DFT results

F1 Mo1 O1 (space group C2/m) by r2SCAN+U+rVV10 shifted to the HSE06 gap => n(589 nm) nearly ⊥ bc 2.03, refractive index at 10° from [001] at a wavelength of 589 nm 2.23, refractive index at 589 nm for light polarized along b 2.28
Mn(C3H6O)2(SCN)2 (space group P-1) by r2SCAN+rVV10 shifted to the HSE06 gap => principal refractive index at 589 nm (36° from b) 1.58, refractive index at 20° from [001] at a wavelength of 589 nm 1.65, refractive index at 589 nm for light polarized at 15° to a 1.99
TlMgGaO4 (space group R3m) by r2SCAN shifted to the HSE06 gap => n(E ⊥ c) at 589 nm 2.11, refractive index n_c at 589 nm 2.07
Fr2AgF4 (space group Cmce) by r2SCAN shifted to the HSE06 gap => refractive index at 589 nm for light polarized along a 1.72, refractive index at 589 nm for light polarized along b 1.90, refractive index n_c at 589 nm 1.90
Cl6 K1 Rb1 Ru1 (space group P312) by r2SCAN+rVV10 shifted to the HSE06 gap => n(E ⊥ c) at 589 nm 1.85, refractive index n_c at 589 nm 1.87
Ga1 Na1 O6 Se2 (space group Pnma) by r2SCAN shifted to the HSE06 gap => refractive index at 589 nm for light polarized along a 1.82, refractive index at 589 nm for light polarized along b 1.94, refractive index n_c at 589 nm 1.89
CH6ClN2NaO2 (space group Pmn21) by r2SCAN+rVV10 shifted to the HSE06 gap => refractive index at 589 nm for light polarized along a 1.60, refractive index at 589 nm for light polarized along b 1.52, refractive index n_c at 589 nm 1.54
F7 Na1 Pu2 (space group R-3m) by r2SCAN shifted to the HSE06 gap => n(E ⊥ c) at 589 nm 1.53, refractive index n_c at 589 nm 1.57
Al1 Mg2 O6 V1 (space group R3) by r2SCAN shifted to the HSE06 gap => n(E ⊥ c) at 589 nm 2.32, refractive index n_c at 589 nm 2.27
BaGa2O4 (barium gallate) (space group Cc) by r2SCAN shifted to the HSE06 gap => refractive index at 589 nm for light polarized along b 1.75, refractive index at 589 nm for light polarized at 8° to a 1.76, refractive index (589 nm, nearly ⊥ ab plane) 1.79
Ag1 Se4 Sn2 Y1 (space group P2/m) by r2SCAN+rVV10 shifted to the HSE06 gap => refractive index at 589 nm for light polarized at 9° to a 4.63, refractive index (589 nm, nearly ⊥ ab plane) 4.96, refractive index at 589 nm for light polarized along b 5.04
Ag1 H1 Se1 (space group Aem2) by r2SCAN+rVV10 shifted to the HSE06 gap => refractive index at 589 nm for light polarized along a 2.56, refractive index at 589 nm for light polarized along b 2.60, refractive index n_c at 589 nm 2.70
S4 Sb2 Sr1 (space group Cmcm) by r2SCAN+rVV10 shifted to the HSE06 gap => refractive index at 589 nm for light polarized along a 4.53, refractive index at 589 nm for light polarized along b 4.38, refractive index n_c at 589 nm 4.32
La1 Po2 Rb1 (space group R-3m) by r2SCAN shifted to the HSE06 gap + SOC => n(E ⊥ c) at 589 nm 3.74, refractive index n_c at 589 nm 3.01
H2 Pb2 Se4 (space group P1) by r2SCAN shifted to the HSE06 gap + SOC => refractive index at 34° from [001] at a wavelength of 589 nm 3.54, principal refractive index at 589 nm (46° from b) 3.71, principal refractive index at 589 nm (45° from b) 4.72
ZrSe2Br2 (space group C2/m) by r2SCAN+rVV10 shifted to the HSE06 gap => refractive index at 44° from [001] at a wavelength of 589 nm 2.56, refractive index at 589 nm for light polarized along b 2.72, refractive index at 589 nm for light polarized at 22° to a 2.82